Computed values

According to r2SCAN+rVV10, NbSeSCl₂ in Cm has a volume of the conventional unit cell of 449.8 Å³ and a number of formula units Z of 4. At the r2SCAN+rVV10 level, LaGa₂Br₅ in C2/c shows a volume of the conventional unit cell (Z = 4) of 1083 Å³. At the vdW-DF-C09 level, Mn₂Rh₃P in P-3m1 shows a volume of the conventional unit cell (Z = 1) of 79.34 Å³ and a volume per atom of 13.22 Å³. At the r2SCAN+rVV10 level, CsHgBr₂Cl in P4/mmm shows a volume of the conventional unit cell (5 atoms) of 163.0 Å³. At the DFT-PBEsol level, CuCd₅O₆ in P31m shows a volume of the conventional unit cell of 182.4 Å³, a number of formula units Z of 1 and a volume per atom of 15.20 Å³. According to DFT-PBEsol, beta-LiGaO₂ has a volume of the conventional unit cell (16 atoms) of 172.6 Å³ and a volume per atom of 10.79 Å³. According to optB86b-vdW, Ba₂OBr₂ in P-3m1 has a volume of the conventional unit cell (5 atoms) of 156.2 Å³. According to DFT-PBEsol, RbMgSb in P4/nmm has a volume of the conventional unit cell of 199.7 Å³ and a number of atoms in the cell of 6. At the DFT-PBE level, InAg7O4 in P2/m shows a volume of the conventional unit cell of 230.2 Å³, a number of atoms in the cell of 12 and a volume per atom of 19.18 Å³. According to r2SCAN+D4, Ag₄ZnCdAl₂Te₈ in C2 has a volume of the conventional unit cell (32 atoms) of 981.1 Å³. At the DFT-r2SCAN level, SrCoMgGa2 in P4/mmm shows a volume of the conventional unit cell of 102.5 Å³, a number of formula units Z of 1 and a volume per atom of 20.50 Å³. According to DFT (LDA), InGaAsSb in R3m has a volume of the conventional unit cell (hexagonal axes) of 333.1 Å³ and a number of formula units Z of 3. At the HSE06+D3 level, C₁₄H₂₄Si₂ in C2/m shows a volume of the conventional unit cell (Z = 2) of 780.9 Å³ and a volume per atom of 9.761 Å³. According to DFT (LDA), rutile TiO2 in P42/mnm has a volume of the conventional unit cell (6 atoms) of 60.81 Å³. At the r2SCAN+rVV10 level, Rb₂BeSe₂ in Ibam shows a volume of the conventional unit cell (Z = 4) of 576.8 Å³. At the DFT-r2SCAN level, Ge in Ia-3 shows a volume of the conventional unit cell of 338.8 Å³, a number of atoms in the cell of 16 and a volume per atom of 21.18 Å³. At the optB88-vdW level, BaCdBiBr in R-3m shows a volume of the conventional unit cell (hexagonal axes, 24 atoms) of 868.2 Å³. According to DFT-r2SCAN, NbOF2 in C2 has a volume of the conventional unit cell (Z = 4) of 215.0 Å³. At the DFT-r2SCAN level, Be3NiO5 in Cmc21 shows a volume of the conventional unit cell (Z = 4) of 269.6 Å³. According to DFT-r2SCAN, La3AsO3 in R-3 has a volume of the conventional unit cell (hexagonal axes, 42 atoms) of 941.2 Å³. At the r2SCAN+rVV10 level, HgZn₂Te₃ in Imm2 shows a volume of the conventional unit cell (12 atoms) of 361.2 Å³. According to DFT-r2SCAN, MgAuBiTe₃ in P2₁/m has a volume of the conventional unit cell (12 atoms) of 362.3 Å³ and a volume per atom of 30.19 Å³. At the DFT-r2SCAN level, AlC6As in P63mc shows a volume of the conventional unit cell of 274.7 Å³ and a number of formula units Z of 2. At the EAM (force field) level, Co₂Pd₃Pt₃ in Fmmm shows a volume of the conventional unit cell of 443.2 Å³ and a number of formula units Z of 4.